Simulation summary

When Ca5MgSSe5 [Cm] is calculated with PET-OMat-S+D3(BJ) (machine-learned potential), the arithmetic mean of the Voigt and Reuss shear moduli is 36.97 GPa, the aggregate Young's modulus Y (VRH) is 90.65 GPa, the highest zone-center phonon frequency of the computed cell is 272.4 cm⁻¹, the enthalpy of mixing ΔH_mix from the C2/m end members Mg6SSe5 and Ca6SSe5 is 17.93 meV atom⁻¹, the Poisson's ratio (Voigt–Reuss–Hill average) is 0.226 and the longitudinal acoustic velocity (polycrystalline average) is 5.272 km s⁻¹.